Calculated properties

With DFT-r2SCAN, we obtain for CuGaAl (P4/nmm) an occupation n_3p per Al atom of 2.2 and an EF-referenced center of mass of the occupied Al 3p partial DOS of -3.73 eV.
Calculations on α-Ga2O3 (R-3c) with DFT-r2SCAN yield an occupation n_4s per Ga atom of 0.5, a mean energy of the filled gallium 4s states measured from the valence band edge of -5.46 eV, an occupation n_4p per Ga atom of 0.7, a mean energy of the filled gallium 4p states measured from the valence band edge of -3.37 eV, an occupation n_2p per O atom of 4.9 and a mean energy of the filled oxygen 2p states measured from the valence band edge of -2.23 eV.
Calculations on Y4RhTe3 (P2/c) with r²SCAN+rVV10 yield an occupation n_4d per Y atom of 2.0, an EF-referenced center of mass of the occupied Y 4d partial DOS of -2.77 eV, an occupation n_4d per Rh atom of 8.4, an EF-referenced center of mass of the occupied Rh 4d partial DOS of -2.65 eV, an occupation n_5s per Te atom of 1.7 and an EF-referenced center of mass of the occupied Te 5s partial DOS of -12.23 eV.
Calculations on CaZnInBr5 (C2/c) with r²SCAN+rVV10 yield an occupation n_3d per Zn atom of 10, a mean energy of the filled zinc 3d states measured from the valence band edge of -6.27 eV, an occupation n_5s per In atom of 2.0, a mean energy of the filled indium 5s states measured from the valence band edge of -2.03 eV, an occupation n_5p per In atom of 0.8 and an occupation n_4p per Br atom of 5.6.
Calculations on BaCu3Ga2 (Cmcm) with DFT-r2SCAN yield an occupation n_4p per Ga atom of 2.9 and an EF-referenced center of mass of the occupied Ga 4p partial DOS of -3.15 eV.
Calculations on La3Ir2O (C2/c) with DFT-r2SCAN yield an occupation n_2p per O atom of 4.7 and an EF-referenced center of mass of the occupied O 2p partial DOS of -4.70 eV.
With DFT-r2SCAN, we obtain for Sc2CoPdGa4 (Amm2) an occupation n_4s per Ga atom of 1.1, an EF-referenced center of mass of the occupied Ga 4s partial DOS of -6.82 eV, an occupation n_4p per Ga atom of 2.4 and an EF-referenced center of mass of the occupied Ga 4p partial DOS of -3.16 eV.
With DFT-r2SCAN, we obtain for defect chalcopyrite CoGa2S4 an occupation n_3d per Co atom of 7.4, a mean energy of the filled cobalt 3d states measured from the valence band edge of -2.20 eV, an occupation n_4s per Ga atom of 1.0, a mean energy of the filled gallium 4s states measured from the valence band edge of -7.73 eV, an occupation n_4p per Ga atom of 1.7 and an occupation n_3p per S atom of 4.7.